Computed values

Calculations on IrTi4Al5 (P4/mmm) with r2SCAN yield a unit-cell volume (Z = 1) of 156.6 Å³ and a volume per atom of 15.66 Å³. With HSE06, we obtain for the silver indium gallium selenide Ag2InGaSe4 (I-4) a unit cell volume (16 atoms) of 426.9 Å³. With rVV10, we obtain for rock-salt LaO (Fm-3m) a unit cell volume (8 atoms) of 140.6 Å³. Calculations on the titanium tungsten boride Ti2WB6 (P6/mmm) with PBE yield a unit-cell volume (9 atoms) of 77.31 Å³. Calculations on Ta4Ni2C (Fd-3m) with r2SCAN yield a volume of the conventional unit cell of 1567 Å³ and a number of atoms in the cell of 112. Calculations on C4H5BrClN3 (P-1) with PET-OMAD-S+D3(BJ) (machine-learned potential) yield a volume of the conventional unit cell (Z = 2) of 313.0 Å³. Calculations on the lanthanum nickel antimonide LaNiSb (P63/mmc) with r2SCAN yield a volume of the unit cell of 143.0 Å³, a number of atoms in the cell of 6 and a volume per atom of 23.83 Å³. Calculations on rock-salt ZnTe (Fm-3m) with r2SCAN yield a unit cell volume (Z = 4) of 187.9 Å³. With r2SCAN, we obtain for the sodium magnesium arsenide NaMgAs (F-43m) a unit cell volume of 274.1 Å³ and a number of formula units Z of 4. Calculations on alpha-lithium zinc orthophosphate with PBE+D3 yield a unit-cell volume of 2686 Å³ and a number of formula units Z of 32. With r2SCAN, we obtain for platinum(IV) selenide (P-3m1) a unit-cell volume (3 atoms) of 69.48 Å³. With PET-MAD-S 1.6 (machine-learned potential), we obtain for cubic titanium(IV) carbide a unit cell volume of 82.01 Å³ and a number of atoms in the cell of 8. With PBEsol, we obtain for ThSi2-type barium digermanide (I41/amd) a unit cell volume (12 atoms) of 327.9 Å³ and a volume per atom of 27.33 Å³. With r²SCAN+rVV10, we obtain for HgZnTe2 (R3m) a unit cell volume (hexagonal axes) of 375.6 Å³ and a number of formula units Z of 3. Calculations on the scandium titanium nitride ScTi5N6 (C2/m) with r2SCAN yield a unit cell volume of 235.1 Å³, a number of atoms in the cell of 24 and a volume per atom of 9.797 Å³. With r2SCAN, we obtain for BaAl2Se4 (Cccm) a unit cell volume of 819.3 Å³ and a number of formula units Z of 4. Calculations on HgGaSeBr (P3m1) with r²SCAN+rVV10 yield a volume of the conventional unit cell (4 atoms) of 114.9 Å³ and a volume per atom of 28.73 Å³. Calculations on GeHf2O6 (C2) with PBEsol yield a conventional cell volume (Z = 2) of 300.5 Å³ and a volume per atom of 16.69 Å³. Calculations on V3Mo2Ru (P4/mmm) with TPSS yield a unit-cell volume of 83.91 Å³ and a number of atoms in the cell of 6. With r²SCAN+rVV10, we obtain for Hf2BCl2 (R-3m) a cell volume (hexagonal axes) of 278.6 Å³ and a number of atoms in the cell of 15. With MACE-MPA-0+D3(BJ) (machine-learned potential), we obtain for YSbO4 (P2/c) a unit cell volume of 154.0 Å³ and a number of formula units Z of 2. With r2SCAN, we obtain for cubic aluminium trifluoride a unit cell volume (4 atoms) of 46.48 Å³. With r2SCAN, we obtain for the magnesium indium hafnium oxide MgIn2HfO6 (R3) a unit cell volume (hexagonal axes) of 362.4 Å³ and a number of atoms in the cell of 30. With PBEsol, we obtain for Si2GeN4 (P21/m) a unit cell volume of 155.1 Å³ and a number of atoms in the cell of 14.